{"compound": "RuMgGdB6", "space_group": "Pmma", "method": "r²SCAN", "remark": "without scattering by electrons or spins; metallic, and in good metals electrons carry most of the heat; the lattice part leaves out scattering by electrons, so may be too high", "r2SCAN-BTE κl ∥ a at 300 K [W/mK]": 25.39, "phonon thermal conductivity along b at 300 K from r²SCAN Boltzmann transport calculations [W/mK]": 31.91, "lattice thermal conductivity κL in the c direction at 300 K from the phonon BTE with the r2SCAN functional [W/mK]": 17.78, "directionally averaged lattice thermal conductivity κl at 300 K for a monoisotopic composition (Peierls–Boltzmann equation, r2SCAN) [W/mK]": 28.74, "κL along the highest-κ direction at 300 K (r2SCAN, BTE) [W/mK]": 31.91}
{"compound": "IrAsS", "space_group": "Pca21", "method": "r²SCAN", "r2SCAN-BTE κl ∥ a at 300 K [W/mK]": 34.72, "phonon thermal conductivity along b at 300 K from r²SCAN Boltzmann transport calculations [W/mK]": 32.18, "lattice thermal conductivity κL in the c direction at 300 K from the phonon BTE with the r2SCAN functional [W/mK]": 36.45, "phonon mean free path at 50% cumulative lattice thermal conductivity at 300 K (BTE, r2SCAN) [nm]": 193.8, "directionally averaged lattice thermal conductivity κl at 300 K for a monoisotopic composition (Peierls–Boltzmann equation, r2SCAN) [W/mK]": 34.80, "r2SCAN BTE 4ph share of heat-carrying phonon scattering at T = 300 K [%]": 2.1}
{"compound": "Bi2Sr5O2", "space_group": "P4/mmm", "method": "r²SCAN+rVV10", "r2SCAN-BTE κl ∥ a at 300 K [W/mK]": 2.61, "phonon thermal conductivity along b at 300 K from r²SCAN Boltzmann transport calculations [W/mK]": 2.61, "lattice thermal conductivity κL in the c direction at 300 K from the phonon BTE with the r2SCAN functional [W/mK]": 2.18, "phonon mean free path at 50% cumulative lattice thermal conductivity at 300 K (BTE, r2SCAN) [nm]": 10.8, "directionally averaged lattice thermal conductivity κl at 300 K for a monoisotopic composition (Peierls–Boltzmann equation, r2SCAN) [W/mK]": 2.47, "r2SCAN BTE 4ph share of heat-carrying phonon scattering at T = 300 K [%]": 8.5}
{"compound": "Ge4TeSe3", "space_group": "R3m", "method": "r²SCAN+rVV10", "r2SCAN-BTE κl ∥ a at 300 K [W/mK]": 2.45, "phonon thermal conductivity along b at 300 K from r²SCAN Boltzmann transport calculations [W/mK]": 2.45, "lattice thermal conductivity κL in the c direction at 300 K from the phonon BTE with the r2SCAN functional [W/mK]": 1.72, "phonon mean free path at 50% cumulative lattice thermal conductivity at 300 K (BTE, r2SCAN) [nm]": 8.8, "directionally averaged lattice thermal conductivity κl at 300 K for a monoisotopic composition (Peierls–Boltzmann equation, r2SCAN) [W/mK]": 2.24, "r2SCAN BTE 4ph share of heat-carrying phonon scattering at T = 300 K [%]": 9.0}
{"compound": "KGe3As3", "space_group": "Pnma", "method": "r²SCAN+rVV10", "r2SCAN-BTE κl ∥ a at 300 K [W/mK]": 1.26, "phonon thermal conductivity along b at 300 K from r²SCAN Boltzmann transport calculations [W/mK]": 5.53, "lattice thermal conductivity κL in the c direction at 300 K from the phonon BTE with the r2SCAN functional [W/mK]": 0.42, "phonon mean free path at 50% cumulative lattice thermal conductivity at 300 K (BTE, r2SCAN) [nm]": 21.6, "directionally averaged lattice thermal conductivity κl at 300 K for a monoisotopic composition (Peierls–Boltzmann equation, r2SCAN) [W/mK]": 2.49, "r2SCAN BTE 4ph share of heat-carrying phonon scattering at T = 300 K [%]": 10.2}
{"compound": "sodium orthoplumbate", "space_group": "P-1", "method": "r²SCAN", "r2SCAN-BTE κl ∥ a at 300 K [W/mK]": 2.38, "phonon thermal conductivity along b at 300 K from r²SCAN Boltzmann transport calculations [W/mK]": 2.48, "lattice thermal conductivity κL in the c direction at 300 K from the phonon BTE with the r2SCAN functional [W/mK]": 2.21, "phonon mean free path at 50% cumulative lattice thermal conductivity at 300 K (BTE, r2SCAN) [nm]": 25.9, "directionally averaged lattice thermal conductivity κl at 300 K for a monoisotopic composition (Peierls–Boltzmann equation, r2SCAN) [W/mK]": 2.43, "r2SCAN BTE 4ph share of heat-carrying phonon scattering at T = 300 K [%]": 8.6}
{"compound": "scheelite-type YAsO4", "space_group": "I41/a", "method": "r²SCAN", "r2SCAN-BTE κl ∥ a at 300 K [W/mK]": 12.98, "phonon thermal conductivity along b at 300 K from r²SCAN Boltzmann transport calculations [W/mK]": 12.98, "lattice thermal conductivity κL in the c direction at 300 K from the phonon BTE with the r2SCAN functional [W/mK]": 8.85, "phonon mean free path at 50% cumulative lattice thermal conductivity at 300 K (BTE, r2SCAN) [nm]": 29.3, "directionally averaged lattice thermal conductivity κl at 300 K for a monoisotopic composition (Peierls–Boltzmann equation, r2SCAN) [W/mK]": 11.61, "r2SCAN BTE 4ph share of heat-carrying phonon scattering at T = 300 K [%]": 2.7}
{"compound": "ThK2S3", "space_group": "C2/m", "method": "r²SCAN", "r2SCAN-BTE κl ∥ a at 300 K [W/mK]": 2.33, "phonon thermal conductivity along b at 300 K from r²SCAN Boltzmann transport calculations [W/mK]": 1.82, "lattice thermal conductivity κL in the c direction at 300 K from the phonon BTE with the r2SCAN functional [W/mK]": 1.42, "phonon mean free path at 50% cumulative lattice thermal conductivity at 300 K (BTE, r2SCAN) [nm]": 23.4, "directionally averaged lattice thermal conductivity κl at 300 K for a monoisotopic composition (Peierls–Boltzmann equation, r2SCAN) [W/mK]": 1.83, "r2SCAN BTE 4ph share of heat-carrying phonon scattering at T = 300 K [%]": 11.0}